crystal	symmetry	system	method	remark	result
double perovskite Ba2CaTeO6	-	Li_Ca defect	r²SCAN with HSE06 band edges	further charges may be stable	transition level above valence band (0/-1) 0.81 eV; transition level below conduction band (0/-1) 4.42 eV
ZB InP	-	nearest-neighbor C_P–Cd_In pair	hybrid DFT (HSE06)	C_P–Cd_In(+2) can rearrange into a lower defect; the host may rearrange around C_P–Cd_In(+2); C_P–Cd_In can rearrange into a lower defect	transition level above valence band (+2/-1) 0.13 eV; transition level below conduction band (+2/-1) 1.22 eV
Bi3Ga5O12	Ia-3d	Ga on Bi's site	DD-RSH-CAM	further charges may be stable	transition level above valence band (0/-2) 3.88 eV; transition level below conduction band (0/-2) 1.28 eV
Cu3 K1 Te2	C2/m, monoclinic	v_K defect	hybrid DFT (HSE06)	-	transition level above valence band (0/-1) 0.03 eV; transition level below conduction band (0/-1) 1.33 eV
C1 N4 Si2	Aea2, orthorhombic	W_i defect	hybrid DFT (HSE06)	-	transition level above valence band (+3/+2) 0.38 eV; transition level below conduction band (+3/+2) 5.41 eV; transition level above valence band (+2/+1) 1.01 eV; transition level below conduction band (+2/+1) 4.78 eV; transition level above valence band (+1/0) 1.93 eV; transition level below conduction band (+1/0) 3.86 eV
I3 Re1	P21/m, monoclinic	O_I defect, Wyckoff position 2e at (0.46, 0.25, 0.56)	r²SCAN+rVV10 with HSE06 band edges	-	transition level above valence band (0/-1) 0.96 eV; transition level below conduction band (0/-1) 0.37 eV
Ga2 S4 Zn1	P-42m, tetragonal	v_Ga defect	hybrid DFT (HSE06)	further charges may be stable	transition level above valence band (+1/-1) 1.57 eV; transition level below conduction band (+1/-1) 1.60 eV; transition level above valence band (-1/-3) 2.32 eV; transition level below conduction band (-1/-3) 0.86 eV
ilmenite-type ZnTiO3	-	Ti_i defect	r²SCAN with HSE06 band edges	further charges may be stable	transition level above valence band (+4/+3) 2.72 eV; transition level below conduction band (+4/+3) 2.04 eV; transition level above valence band (+3/+2) 3.06 eV; transition level below conduction band (+3/+2) 1.71 eV
brannerite-type ZnV2O6	C2/m	interstitial V	hybrid DFT (HSE06)	further charges may be stable	transition level above valence band (+5/+4) 1.45 eV; transition level below conduction band (+5/+4) 2.54 eV; transition level above valence band (+4/+2) 1.77 eV; transition level below conduction band (+4/+2) 2.22 eV; transition level above valence band (+2/+1) 3.31 eV; transition level below conduction band (+2/+1) 0.67 eV
ordered Sn0.875Ge0.125O2	Immm, orthorhombic	Ge_i defect	r²SCAN with HSE06 band edges	further charges may be stable	transition level above valence band (+4/+2) 2.53 eV; transition level below conduction band (+4/+2) 0.30 eV; transition level above valence band (+2/+1) 2.75 eV; transition level below conduction band (+2/+1) 0.09 eV; transition level above valence band (+1/0) 2.81 eV; transition level below conduction band (+1/0) 0.02 eV
In2 Se1 Te2	Cc, monoclinic	v_In defect, position 4a, x/a = 0, y/b = 0.09, z/c = 0	hybrid DFT (HSE06)	-	transition level above valence band (+1/-1) 0.57 eV; transition level below conduction band (+1/-1) 1.12 eV; transition level above valence band (-1/-3) 1.54 eV; transition level below conduction band (-1/-3) 0.14 eV
monoclinic HfO2	P21/c	N on O's site next to Y on Hf's site	hybrid DFT (HSE06)	the host may rearrange around N_O–Y_Hf(+5); N_O–Y_Hf(+5) may not be converged	transition level above valence band (+5/+4) 0.42 eV; transition level below conduction band (+5/+4) 5.27 eV